Crystal, Symmetry, Theory, Remark, Result
Ni2PdTe4, Fd-3m, r²SCAN, -, energy above the hull (EAH) 0.0 meV per atom; E_coh per atom 3.48 eV/atom; total density of states (TDOS) at EF 0.51 per eV per atom; band-structure Sommerfeld coefficient γ_band 8.47 mJ/(mol K²); density 7.58 g/cm³; E_form (SOC) -0.261 eV/atom
Tb2MgGe2, P4/mbm, r²SCAN, -, energy above the hull (EAH) 0.0 meV per atom; total density of states (TDOS) at EF 0.26 per eV per atom; band-structure Sommerfeld coefficient γ_band 3.05 mJ/(mol K²); density 7.21 g/cm³
Pr2WC2, P4_2/mnm, r²SCAN, 4f levels left out, energy above the hull (EAH) 0.0 meV per atom; total density of states (TDOS) at EF 0.52 per eV per atom; band-structure Sommerfeld coefficient γ_band 6.15 mJ/(mol K²); density 9.06 g/cm³; E_form (SOC) -0.243 eV/atom
Ti2Ni4Al3, P-3m1, r²SCAN, -, energy above the hull (EAH) 91 meV per atom; E_coh per atom 4.85 eV/atom; total density of states (TDOS) at EF 0.62 per eV per atom; band-structure Sommerfeld coefficient γ_band 13.05 mJ/(mol K²); density 5.89 g/cm³
Ca2MgPt2Al3, Cm, r²SCAN, -, energy above the hull (EAH) 7 meV per atom; E_coh per atom 4.36 eV/atom; total density of states (TDOS) at EF 0.43 per eV per atom; band-structure Sommerfeld coefficient γ_band 8.08 mJ/(mol K²); density 5.81 g/cm³; E_form (SOC) -0.854 eV/atom
CoNiAs, Pnma, r²SCAN, -, energy above the hull (EAH) 86 meV per atom; E_coh per atom 4.21 eV/atom; total density of states (TDOS) at EF 0.30 per eV per atom; band-structure Sommerfeld coefficient γ_band 2.13 mJ/(mol K²); density 8.90 g/cm³
BaPdSn6, P4/mmm, r²SCAN, -, energy above the hull (EAH) 135 meV per atom; E_coh per atom 3.50 eV/atom; total density of states (TDOS) at EF 0.54 per eV per atom; band-structure Sommerfeld coefficient γ_band 10.16 mJ/(mol K²); density 6.81 g/cm³; E_form (SOC) -0.283 eV/atom
SrAg2TeSe4, Imma, r2SCAN+rVV10, -, energy above the hull (EAH) 110 meV per atom; E_coh per atom 3.26 eV/atom; total density of states (TDOS) at EF 0.21 per eV per atom; band-structure Sommerfeld coefficient γ_band 3.84 mJ/(mol K²); density 6.30 g/cm³; E_form (SOC) -0.553 eV/atom
Ba8PdPt2In, P2/m, r²SCAN, -, energy above the hull (EAH) 64 meV per atom; E_coh per atom 3.37 eV/atom; total density of states (TDOS) at EF 0.51 per eV per atom; band-structure Sommerfeld coefficient γ_band 14.4 mJ/(mol K²); density 4.96 g/cm³; E_form (SOC) -0.499 eV/atom
Y8IrZn2, C2/m, r²SCAN, -, energy above the hull (EAH) 49 meV per atom; E_coh per atom 4.23 eV/atom; total density of states (TDOS) at EF 0.54 per eV per atom; band-structure Sommerfeld coefficient γ_band 14.0 mJ/(mol K²); density 5.85 g/cm³; E_form (SOC) -0.316 eV/atom
Nb2Pt9Zn, P4/mmm, r²SCAN, -, energy above the hull (EAH) 23 meV per atom; E_coh per atom 6.08 eV/atom; total density of states (TDOS) at EF 0.21 per eV per atom; band-structure Sommerfeld coefficient γ_band 6.0 mJ/(mol K²); density 18.03 g/cm³; E_form (SOC) -0.603 eV/atom
RbCoPaS3, Cmcm, r²SCAN, -, energy above the hull (EAH) 11 meV per atom; E_coh per atom 4.96 eV/atom; total density of states (TDOS) at EF 0.21 per eV per atom; band-structure Sommerfeld coefficient γ_band 3.06 mJ/(mol K²); density 5.35 g/cm³; E_form (SOC) -1.510 eV/atom